Within DFT-r2SCAN, Tl2CdF4 [I4/mmm] is found to have an energy above the hull (EAH) of 27 meV per atom, an E_coh of 3.37 eV/atom, a density of 7.48 g/cm^3 and a SOC-corrected formation energy of -2.067 eV/atom. Bi3Ir3O14RhZr [R-3m] was studied in DFT-PBEsol, where its mean atomic volume equals 12.0 Å³/atom. Within DFT-PBEsol, ordered FeGa0.5Al0.5 [Pm-3m] is found to have an electronic DOS in a window of about ±0.4 eV centered on the Fermi energy of 1.108 states/eV per atom, a degree of spin polarisation around E_F of -57.71 % and a maximum site-projected spin moment of 0.699 Bohr magnetons. CdInSbS [R3m] was studied in r2SCAN+rVV10, where its √⟨u_c²⟩ of S at 298 K equals 0.117 Å and its root-mean-square displacement of sulfur perpendicular to the c axis at 298 K equals 0.124 Å. Within r2SCANh, TlGa25SbAs25 [R3] is found to have an E_f of -0.45 eV/atom. Within DFT-r2SCAN, IrZnZr [Cmcm] is found to have a plasma energy of 4.97 eV, a √⟨v_F²⟩ of 6.71 ×10⁵ m/s, a λ × ρ_0 of 14.3 ×10⁻¹⁶ Ω m², a minimum plasma energy ħω_p of 3.55 eV, a maximum plasma energy ħω_p of 6.03 eV and an electrical resistivity times electron mean free path (ρ·λ) for transport along the best axis of 10.8 ×10⁻¹⁶ Ω m². Ca3Pt2Sr4 [C2/m] was studied in DFT-r2SCAN, where its modulus of elasticity in shear equals 8.4 GPa, its Young's modulus E equals 22.3 GPa, its Poisson ratio equals 0.33, its density equals 4.25 g/cm^3, its bulk modulus of elasticity equals 20.7 GPa and its universal anisotropy index A^U equals 1.3. Within r2SCAN+SOC, GaIn6LuN8 [P3m1] (remark: doubtful: it includes the strain energy of another functional's geometry) is found to have an E_f of -0.34 eV/atom. FeMoO4F [P4/nmm] was studied in r2SCAN+U, where its E_f equals -1.99 eV/atom. CoRu3 [Imm2] was studied in r2SCAN+rVV10, where its mean atomic volume equals 12.7 Å³/atom. BrClHNa [Cm] ((100)-plane biaxial strain: +0.75%) was studied in DFT-r2SCAN (remark: doubtful: two programs disagree under PBEsol; without LO-TO splitting), where its highest-frequency Γ mode without LO–TO splitting equals 1351 cm^-1. I-42d SiO2(110) on P2/c ScTaO4(010) was studied in r2SCAN+rVV10, where its ideal work of separation (W_sep) equals 2.80 J m-2, its shortest interatomic distance across the interface equals 1.66 Å and its interface dipole barrier equals 2.44 eV.